Computed values

Cd4SSe2Te (P-4m2) (+1% uniaxial strain along [001]) was studied in PBEsol, where its electron effective mass m* equals 0.05 m₀.

Within r2SCAN+U, KCrO2 (R-3m) is found to have an electron effective mass m* of 3.40 m₀.

Within r2SCAN+rVV10, K3BiAs6Se12 (P-3) is found to have an electron effective mass m* of 0.50 m₀.

AgIn₂PSe₂ (#119) was studied in HSE06 with spin-orbit coupling where it matters, over all directions, where its electron effective mass m* equals 0.10 m₀.

Within r2SCAN, Cs₂SnCl₅I (#107) is found to have an electron effective mass m* of 0.52 m₀.

Within PBEsol, RbAlSi (#187) is found to have an electron effective mass m* of 0.27 m₀.

Mg2ZnCdSn2O8 (Imm2) was studied in r2SCAN, where its electron effective mass m* equals 0.27 m₀.

Within r2SCAN+U, Mn4OF6 (P63mc) is found to have an electron effective mass m* of 0.52 m₀.